DFT results

Li3MnAmN3 [R-3] / r²SCAN / E_above_hull 35 meV per atom / energy of cohesion 3.85 eV/atom / mass density 6.73 g/cm3 / formation energy per atom including spin-orbit coupling -0.786 eV/atom
scandium(III) selenide (Sc2Se3) [Fddd], Dy on the Sc site, 16g site at (0.12, 0.12, 0.38), under growth conditions most favorable to the defect / r²SCAN with HSE06 band edges / defect formation energy with EF halfway between the VBM and CBM 0.16 eV
spinel calcium ferrite / r²SCAN+U shifted to the HSE06 gap / photon energy at which the direct absorption coefficient reaches 10 μm⁻¹ 3.60 eV / coefficient of direct absorption for 589 nm light 0.00 per μm / ideal PCE at 0.5 μm absorber thickness (direct transitions only) 1.4 %
P3121 Te(10-10) on Cmc21 Al4CO4(010) / r²SCAN+rVV10 with HSE06 band edges / valence band step from Al4CO4 to Te 2.47 eV / conduction band step from Al4CO4 to Te -2.32 eV
CaLaMg2Co [P4/mmm] / r²SCAN + SOC / Co orbital moment for magnetization along the c axis 0.054 Bohr magnetons / Co orbital moment for magnetization along the a axis 0.030 Bohr magnetons
NiAs-type ScTe [P63/mmc] / HISS / average volume per atom 25.4 Å³/atom
In2SiSeS2 [P-1] / r²SCAN+rVV10 / single-axis rms displacement u_rms (In, 0 K) 0.061 Å / single-axis rms displacement u_rms (Si, 0 K) 0.053 Å / single-axis rms displacement u_rms (Se, 0 K) 0.053 Å / single-axis rms displacement u_rms (S, 0 K) 0.060 Å
KLiBeF4 [P63] / r²SCAN / average volume per atom 13.4 Å³/atom
K2AuCl4 [P4/mmm] / r²SCAN+rVV10 shifted to the HSE06 gap / long-wavelength refractive index 1.93 / optical dielectric constant 3.71 / birefringence Δn at long wavelengths 0.447 / Δn(589 nm) 1.325 / photon energy at which the direct absorption coefficient reaches 1 μm⁻¹ 1.79 eV / theoretical optical absorption onset relative to Eg 0.05 eV
K2PtTe2 [Immm] / r²SCAN+rVV10 / average volume per atom 31.8 Å³/atom
Ca2Cu3Ga4Si [P-4m2] / r²SCAN / abs. cross section per particle volume (small sphere in water, 400–700 nm) 17 μm²/μm³ / abs. cross section per particle volume (small sphere in water, 700–1350 nm) 6.6 μm²/μm³
rhombohedral RbLaO2 (10-14)/cubic Si (110) stack, fit 4 / r²SCAN+rVV10 / ideal work of separation 1.20 J m⁻² / minimum interfacial distance 1.70 Å / interface dipole Δ -3.76 eV
Ti2InSi [P4/mmm] / GGA-PBEsol / formation energy -0.43 eV/atom
RuIrCuAl(110) surface [P4mm], 8.1 Å thick / GGA-PBEsol / specific surface energy 2.30 J m⁻²
amorphous AlSiOx (Al:Si = 54:46) / r²SCAN (remark: a learned potential made the glass) / ΔEf -2.998 eV/atom
P-3m1 TiTe2(0001) on F-43m AlP(110) / r²SCAN+rVV10 (remark: this method failed a lab check: work of separation) / ideal work of separation 0.24 J m⁻²
VPb2Cl6 [C2/m] / rMS-RPBEl / directionally averaged hole effective mass (harmonic mean) 2.271 mₑ / maximum spin magnetic moment on a single atom 2.649 Bohr magnetons
SrLa2Te4 [Cmcm] / r²SCAN and r²SCAN+rVV10 (remark: has imaginary modes) / optical dielectric constant 7.20 / index of refraction (n) 2.68 / birefringence 0.050 / electronic zero-frequency reflectivity R(0) 0.209 / αel 42.9 Å³ per formula unit / maximum polar LO phonon wavenumber 173 cm-1
SrMgAl [C2/m] / r²SCAN / Drude plasma energy ħΩ_p 3.38 eV / √⟨v_F²⟩ 4.50 ×10⁵ m/s / ρλ 21.5 ×10⁻¹⁶ Ω m² / minimum unscreened plasma frequency 2.48 eV / largest principal plasma frequency 3.82 eV / ρ0λ along the best axis 17.4 ×10⁻¹⁶ Ω m²
NaAuC2 [C2/m] / WC / theoretical energy band gap 0.99 eV
TiPd3Pt4 [I4/mmm] / r²SCAN / 3d-projected local density of states at the Fermi level per eV per titanium atom 0.28 / 4d-projected local density of states at the Fermi level per eV per palladium atom 1.08 / 5d-projected local density of states at the Fermi level per eV per platinum atom 0.94
Hf2PdCu3 [P4mm] / r²SCAN / EFG tensor eigenvalue Vzz for Pd -3.95 ×10²¹ V/m² / asymmetry parameter of the electric field gradient at Pd 0.00 / modulus of the palladium nuclear quadrupole coupling e²Qq/h 63.0 MHz / highest NQR transition frequency for Pd 18.9 MHz
Sc2HfPt2 [P-3m1] / r²SCAN / average volume per atom 20.5 Å³/atom
Rb2Ag2ZrSe2S2 [C2] / r²SCAN+rVV10 / b-axis electron effective mass 0.38 mₑ / electron effective mass at 15° from the a axis 0.39 mₑ / electron effective mass in a direction tilted 15 degrees from the perpendicular to the ab plane 0.52 mₑ